DFT results

Q: What does derived from r2SCAN and from AFQMC on cohesion (with the RPA's size correction) give for scheelite-type SrMoO4 (space group I41/a)?
A: The cohesive energy density (CED) by auxiliary-field QMC is 0.4017 eV/Å³.